{"compound": "ZnLa₂Ca", "space_group": "P4/mmm", "method": "DFT-r2SCAN", "distance to the convex hull [meV atom⁻¹]": 43, "crystal binding energy relative to isolated atoms [eV atom⁻¹]": 2.99, "electronic density of states at the Fermi level N(EF) [per eV per atom]": 1.03, "bare Sommerfeld coefficient [mJ/(mol K²)]": 9.72, "mass per unit volume [g/cm3]": 4.68}
{"compound": "Ag3HfBr2F6", "space_group": "C2/m", "method": "DFT-r2SCAN", "distance to the convex hull [meV atom⁻¹]": 45, "crystal binding energy relative to isolated atoms [eV atom⁻¹]": 4.06, "electronic density of states at the Fermi level N(EF) [per eV per atom]": 0.36, "bare Sommerfeld coefficient [mJ/(mol K²)]": 10.2, "mass per unit volume [g/cm3]": 5.86, "formation energy with SOC [eV atom⁻¹]": -2.149}
{"compound": "Pd₂Sr₂Si", "space_group": "C2/c", "method": "DFT-r2SCAN", "distance to the convex hull [meV atom⁻¹]": 51, "crystal binding energy relative to isolated atoms [eV atom⁻¹]": 3.99, "electronic density of states at the Fermi level N(EF) [per eV per atom]": 0.54, "bare Sommerfeld coefficient [mJ/(mol K²)]": 6.40, "mass per unit volume [g/cm3]": 5.88}
{"compound": "Au₃Mg", "space_group": "I4/mmm", "method": "DFT-r2SCAN", "distance to the convex hull [meV atom⁻¹]": 5, "crystal binding energy relative to isolated atoms [eV atom⁻¹]": 3.40, "electronic density of states at the Fermi level N(EF) [per eV per atom]": 0.24, "bare Sommerfeld coefficient [mJ/(mol K²)]": 2.24, "mass per unit volume [g/cm3]": 14.8, "formation energy with SOC [eV atom⁻¹]": -0.414}